Computed values

When CsBiTeO6 [P312] is calculated with DFT (r2SCAN), the mean Bader charge (Cs) is 0.93 e, the mean Bader charge (Bi) is 2.60 e, the mean Bader charge (Te) is 3.35 e and the mean Bader charge (O) is -1.15 e.
When IrLa4PSe2 [P2/m, no. 10] is calculated with r2SCAN+rVV10, the interband ε2 (3 eV) is 10 and the interband ε2 (5 eV) is 8.3.
When Cd2SiP4O14 [C2/c, no. 15] is calculated with DFT (r2SCAN), the distance to the next valence band is 0.00 eV.
We ran hybrid DFT (HSE06) on S substituting for F in L-Mg2NF (remark: further charges may be stable) and found that its transition level above valence band (0/-1) is 0.92 eV and its transition level below conduction band (0/-1) is 2.68 eV.
We ran r2SCAN+rVV10 with HSE06 band edges on O substituting for N in C9H7AgN2 [P21, no. 4] (position 2a, x/a = 0.02, y/b = 0.51, z/c = 0.29) and found that its transition level above valence band (+1/0) is 1.99 eV, its transition level below conduction band (+1/0) is 1.79 eV, its transition level above valence band (0/-1) is 3.38 eV and its transition level below conduction band (0/-1) is 0.39 eV.
We ran DFT (r2SCAN) on Ga3Y2La3O12 [Ia-3d, no. 230] and found that its energy above hull is 0.0 meV/atom, its cohesive energy is 6.34 eV/atom and its density is 5.85 g/cm³.
We ran r2SCAN+rVV10 with HSE06 band edges on the Al vacancy in Al2CaTe4 [P4/nbm, no. 125] (2d site at (0.75, 0.25, 0.5)) (remark: further charges may be stable) and found that its zero phonon line (electron capture at charge -2) is 0.65 eV, its relaxation energy (electron capture at charge -2) is 0.35 eV, its mean phonon energy (electron capture at charge -2) is 21 meV, its lower bound on the Huang Rhys factor (electron capture at charge -2) is 17.0 and its classical barrier to nonradiative capture (electron capture at charge -2) is 0.06 eV.
We ran DFT (r2SCAN) on CrCmOTe2 [C2/m, no. 12] and found that its theoretical band gap is 0.00 eV.
When K2Co3S4 [Fddd] is calculated with DFT (r2SCAN), the quadrupole coupling size (S) is 7.15 MHz and the highest NQR line (S) is 3.59 MHz.
We ran DFT (r2SCAN) on Hf on Al's site next to a vacancy of O in α-Al2O3 [R-3c] and found that its lowest energy found relative to the nearest pair (charge +3, 3.22 Å apart) is -0.35 eV, its lowest energy found relative to the nearest pair (charge +3, 3.43 Å apart) is -0.36 eV, its lowest energy found relative to the nearest pair (charge +3, 3.56 Å apart) is -0.36 eV, its lowest energy found relative to the nearest pair (charge +3, 3.86 Å apart) is -0.37 eV, its lowest energy found relative to the nearest pair (charge +3, 4.16 Å apart) is -0.53 eV and its lowest energy found relative to the nearest pair (charge +3, 4.33 Å apart) is -0.53 eV.
When AuCu3V2 [Pm, no. 6] is calculated with DFT (r2SCAN) (remark: doubtful: it includes the strain energy of another functional's geometry), the energy of mixing from VAu2 and VCu2 in the Cmcm structure is 12.62 meV/atom.
We ran DFT (r2SCAN) on ordered Mg0.8Cd0.2S [P3m1, no. 156] and found that its mean phonon frequency (Mg) is 257 cm-1, its mean phonon frequency (Cd) is 101 cm-1 and its mean phonon frequency (S) is 238 cm-1.
When WIr2Rh [Amm2] is calculated with hybrid DFT (HSE06), the density of states within about 0.4 eV of the Fermi level is 0.483 states/eV per atom.
When holes in LiAlPO5H [P-1, no. 2] is calculated with r2SCAN+SOC, the Seebeck coefficient at 900 K (doping 1e+18 per cm³) is 831 μV/K, the Seebeck coefficient at 900 K (doping 1e+19 per cm³) is 633 μV/K, the Seebeck coefficient at 900 K (doping 1e+20 per cm³) is 434 μV/K and the Seebeck coefficient at 900 K (doping 1e+21 per cm³) is 237 μV/K.
When Sn3Ag2Se6 [C2/m, no. 12] is calculated with DFT (r2SCAN), the absorption of a small sphere in water (400 to 700 nm) is 11 μm²/μm³ and the absorption of a small sphere in water (700 to 1350 nm) is 8.6 μm²/μm³.
When hexagonal Si3N4 (11-20) on top of cubic CsAu (110) is calculated with r2SCAN+rVV10 with HSE06 band edges, the valence offset (film less substrate) is -0.780 eV and the conduction offset (film less substrate) is 3.94 eV.
We ran DFT (r2SCAN) on Zr5Sb [C2/m, no. 12] and found that its interband ε2 (3 eV) is 16 and its interband ε2 (5 eV) is 11.
When TiZr5 [P-62m, no. 189] is calculated with DFT (r2SCAN), the bulk modulus is 97 GPa.
When C substituting for O (site 1 of 4) in LaTaO4 [Cmc21] (6.25% C) is calculated with TASK, the net spin moment of the cell is 2 μB and the largest spin moment on one atom is 0.775 μB.
When RuSc4Te [P21/m, no. 11] is calculated with DFT (r2SCAN), the electrons per atom (filled shells, Sc 3d) is 1.9, the band centre from the Fermi level (filled shells, Sc 3d) is -1.67 eV, the electrons per atom (filled shells, Ru 4d) is 7.5, the band centre from the Fermi level (filled shells, Ru 4d) is -2.43 eV, the electrons per atom (filled shells, Te 5s) is 1.7 and the band centre from the Fermi level (filled shells, Te 5s) is -12.80 eV.
We ran DFT (r2SCAN) on monoclinic Pt3Si and found that its shortest distance from Pt to its first shell of neighbours is 2.341 Å and its longest distance from Pt to its first shell of neighbours is 3.144 Å.
We ran hybrid DFT (HSE06) on the ordered Mg0.4Zn0.6S0.8Se0.2(010) surface [Cm, no. 8] (7.8 Å thick) and found that its surface ionization energy is 6.83 eV.
We ran DFT (r2SCAN) on La3In2Ga [P-3m1] and found that its formation energy is -0.62 eV/atom.
When Ga2ZnPt2Sc [P-3m1, no. 164] is calculated with DFT (r2SCAN), the plasma frequency is 6.07 eV, the rms Fermi velocity is 7.45 ×10⁵ m/s, the resistivity times mean free path is 10.4 ×10⁻¹⁶ Ω m², the lowest plasma frequency is 5.55 eV, the highest plasma frequency is 6.32 eV and the resistivity times mean free path along best axis is 9.99 ×10⁻¹⁶ Ω m².
When MoFeCa2O6 [P4/mmm, no. 123] is calculated with DFT (r2SCAN) (remark: doubtful), the formation energy is -2.50 eV/atom.
We ran DFT-PBEsol on In2Co2Pd3 [C2/m, no. 12] (+1.5% equibiaxial strain in (100)) and found that its longest distance from Pd to its first shell of neighbours is 2.956 Å and its strain normal to the (100) plane is -2.116 %.
We ran hybrid DFT (HSE06) on AuICl6 [P-1, no. 2] and found that its theoretical band gap is 1.61 eV.
When C on Sb's site in half-Heusler ScPdSb [F-43m] is calculated with r2SCAN with HSE06 band edges, the transition level above valence band (0/-1) is 0.02 eV and the transition level below conduction band (0/-1) is 0.45 eV.
When the neutral In vacancy in In2TeO6 (indium tellurate) [P321, no. 150] (3f site (0.71, 0, 0.5), under In-rich conditions) is calculated with DFT (r2SCAN), the unrelaxed formation energy is 11.09 eV and the change of net moment is 1 μB.
When RbNa2Au3As2 [R-3m] is calculated with r2SCAN+rVV10, the rms displacement at 298 K (Rb, c) is 0.129 Å, the rms displacement at 298 K (Rb, perpendicular to c) is 0.143 Å, the rms displacement at 298 K (Na, c) is 0.146 Å, the rms displacement at 298 K (Na, perpendicular to c) is 0.187 Å, the rms displacement at 298 K (Au, c) is 0.133 Å and the rms displacement at 298 K (Au, perpendicular to c) is 0.132 Å.
When cubic CuI (110) on top of tetragonal CuInS2 (101) is calculated with r2SCAN+rVV10 with HSE06 band edges (remark: this method missed its lab check), the valence offset (film less substrate) is 0.38 eV and the conduction offset (film less substrate) is 1.75 eV. In experiments on the interface of CuI with CuInS2, the valence band offset is 0.1 eV (in size, core-level XPS).
When Co6MoTi [Pmm2, no. 25] is calculated with DFT (r2SCAN), the largest spin moment within a sphere is 1.72 μB.